Simulation summary

| Crystal | Symmetry | Functional | Formation energy relative to the convex hull [meV per atom] | Cohesive energy of the solid [eV atom⁻¹] | Total density of states (TDOS) at EF [per eV per atom] | Band value of the electronic specific heat coefficient [mJ/(mol K²)] | Density ρ [g/cm3] |
|---|---|---|---|---|---|---|---|
| YMg6Ti | P4/mmm | DFT-r2SCAN | 52 | 2.38 | 0.29 | 5.36 | 2.56 |